Formula & Symmetry & Theory & Result \\
\hline
monoclinic Na2PuSnCl8 & P2/m, monoclinic & r2SCAN+U & mean atoms-in-molecules (AIM) basin volume for Na 9.4 Å³; mean atoms-in-molecules (AIM) basin volume for Pu 20.9 Å³; mean atoms-in-molecules (AIM) basin volume for Sn 17.1 Å³; mean atoms-in-molecules (AIM) basin volume for Cl 34.6 Å³ \\
monoclinic magnesium tetraphosphide & P2_1/c, monoclinic & r2SCAN & mean atoms-in-molecules (AIM) basin volume for Mg 6.2 Å³; mean atoms-in-molecules (AIM) basin volume for P 23.1 Å³ \\
triclinic CsHg2InI4 & P1, triclinic & r2SCAN+rVV10 & mean atoms-in-molecules (AIM) basin volume for Cs 40.8 Å³; mean atoms-in-molecules (AIM) basin volume for Hg 43.5 Å³; mean atoms-in-molecules (AIM) basin volume for In 21.2 Å³; mean atoms-in-molecules (AIM) basin volume for I 48.5 Å³ \\
monoclinic TlCuHgS2 & P2/c, monoclinic & r2SCAN+rVV10 & mean atoms-in-molecules (AIM) basin volume for Tl 29.6 Å³; mean atoms-in-molecules (AIM) basin volume for Cu 16.4 Å³; mean atoms-in-molecules (AIM) basin volume for Hg 22.8 Å³; mean atoms-in-molecules (AIM) basin volume for S 25.8 Å³ \\
tetragonal CoNi4Zn5 & P4/mmm, tetragonal & r2SCAN & mean atoms-in-molecules (AIM) basin volume for Co 12.3 Å³; mean atoms-in-molecules (AIM) basin volume for Ni 12.0 Å³; mean atoms-in-molecules (AIM) basin volume for Zn 11.3 Å³ \\
orthorhombic ZrIrPdCu & Pmmm, orthorhombic & r2SCAN & mean atoms-in-molecules (AIM) basin volume for Zr 11.9 Å³; mean atoms-in-molecules (AIM) basin volume for Ir 19.9 Å³; mean atoms-in-molecules (AIM) basin volume for Pd 16.9 Å³; mean atoms-in-molecules (AIM) basin volume for Cu 12.2 Å³ \\
Na3ScSb2Se6 & C2/m & r2SCAN+rVV10 & mean atoms-in-molecules (AIM) basin volume for Na 9.6 Å³; mean atoms-in-molecules (AIM) basin volume for Sc 11.1 Å³; mean atoms-in-molecules (AIM) basin volume for Sb 21.5 Å³; mean atoms-in-molecules (AIM) basin volume for Se 35.2 Å³ \\
SrInAl & C2/m & r2SCAN & mean atoms-in-molecules (AIM) basin volume for Sr 21.1 Å³; mean atoms-in-molecules (AIM) basin volume for In 35.0 Å³; mean atoms-in-molecules (AIM) basin volume for Al 26.2 Å³ \\
monoclinic La4RuRh2 & C2/m, monoclinic & r2SCAN & mean atoms-in-molecules (AIM) basin volume for La 24.2 Å³; mean atoms-in-molecules (AIM) basin volume for Ru 27.2 Å³; mean atoms-in-molecules (AIM) basin volume for Rh 27.9 Å³ \\
trigonal GeAsTe3 & P-31m, trigonal & r2SCAN+rVV10 & mean atoms-in-molecules (AIM) basin volume for Ge 19.9 Å³; mean atoms-in-molecules (AIM) basin volume for As 21.0 Å³; mean atoms-in-molecules (AIM) basin volume for Te 37.1 Å³ \\
orthorhombic Sc7Rh2Te2 & Imm2, orthorhombic & r2SCAN & mean atoms-in-molecules (AIM) basin volume for Sc 13.7 Å³; mean atoms-in-molecules (AIM) basin volume for Rh 36.8 Å³; mean atoms-in-molecules (AIM) basin volume for Te 36.3 Å³ \\
orthorhombic NbVAl & Pnma, orthorhombic & r2SCAN & mean atoms-in-molecules (AIM) basin volume for Nb 17.9 Å³; mean atoms-in-molecules (AIM) basin volume for V 14.1 Å³; mean atoms-in-molecules (AIM) basin volume for Al 15.8 Å³ \\
tetragonal MgHfMoO6 & P4_2nm, tetragonal & r2SCAN & mean atoms-in-molecules (AIM) basin volume for Mg 4.7 Å³; mean atoms-in-molecules (AIM) basin volume for Hf 10.0 Å³; mean atoms-in-molecules (AIM) basin volume for Mo 8.3 Å³; mean atoms-in-molecules (AIM) basin volume for O 13.4 Å³ \\
tetragonal La2MgPt4Zn3 & P-4m2, tetragonal & r2SCAN & mean atoms-in-molecules (AIM) basin volume for La 21.4 Å³; mean atoms-in-molecules (AIM) basin volume for Mg 6.2 Å³; mean atoms-in-molecules (AIM) basin volume for Pt 26.1 Å³; mean atoms-in-molecules (AIM) basin volume for Zn 14.1 Å³ \\
rhombohedral ScPd4Al3 & R-3m, rhombohedral & r2SCAN & mean atoms-in-molecules (AIM) basin volume for Sc 9.8 Å³; mean atoms-in-molecules (AIM) basin volume for Pd 21.9 Å³; mean atoms-in-molecules (AIM) basin volume for Al 7.8 Å³ \\
cubic Ti3MoN4 & Pm-3m, cubic & r2SCAN & mean atoms-in-molecules (AIM) basin volume for Ti 7.7 Å³; mean atoms-in-molecules (AIM) basin volume for Mo 10.9 Å³; mean atoms-in-molecules (AIM) basin volume for N 10.7 Å³ \\
rhombohedral FrCeTe2 & R-3m, rhombohedral & r2SCAN+rVV10 & mean atoms-in-molecules (AIM) basin volume for Fr 45.7 Å³; mean atoms-in-molecules (AIM) basin volume for Ce 23.3 Å³; mean atoms-in-molecules (AIM) basin volume for Te 51.5 Å³ \\
Y4HfIn5 & P4/mmm & r2SCAN & mean atoms-in-molecules (AIM) basin volume for Y 18.4 Å³; mean atoms-in-molecules (AIM) basin volume for Hf 20.1 Å³; mean atoms-in-molecules (AIM) basin volume for In 32.2 Å³ \\
monoclinic Na5PbO5 & C2/m, monoclinic & r2SCAN & mean atoms-in-molecules (AIM) basin volume for Na 8.9 Å³; mean atoms-in-molecules (AIM) basin volume for Pb 14.3 Å³; mean atoms-in-molecules (AIM) basin volume for O 18.2 Å³ \\
CaPdZnGa2 & I-4m2 & r2SCAN & mean atoms-in-molecules (AIM) basin volume for Ca 14.3 Å³; mean atoms-in-molecules (AIM) basin volume for Pd 22.8 Å³; mean atoms-in-molecules (AIM) basin volume for Zn 17.2 Å³; mean atoms-in-molecules (AIM) basin volume for Ga 19.9 Å³ \\
hexagonal ScZr3Ti2 & P-62m, hexagonal & r2SCAN & mean atoms-in-molecules (AIM) basin volume for Sc 13.9 Å³; mean atoms-in-molecules (AIM) basin volume for Zr 25.2 Å³; mean atoms-in-molecules (AIM) basin volume for Ti 20.6 Å³ \\
tetragonal Cr4MnAl & P4/mmm, tetragonal & r2SCAN & mean atoms-in-molecules (AIM) basin volume for Cr 13.8 Å³; mean atoms-in-molecules (AIM) basin volume for Mn 13.8 Å³; mean atoms-in-molecules (AIM) basin volume for Al 12.6 Å³ \\
monoclinic nickel metasilicate & C2/c, monoclinic & r2SCAN+U & mean atoms-in-molecules (AIM) basin volume for Ni 9.4 Å³; mean atoms-in-molecules (AIM) basin volume for Si 2.8 Å³; mean atoms-in-molecules (AIM) basin volume for O 13.8 Å³ \\
tetragonal Zr12CuAl3 & P4/mmm, tetragonal & r2SCAN & mean atoms-in-molecules (AIM) basin volume for Zr 19.7 Å³; mean atoms-in-molecules (AIM) basin volume for Cu 22.4 Å³; mean atoms-in-molecules (AIM) basin volume for Al 24.3 Å³ \\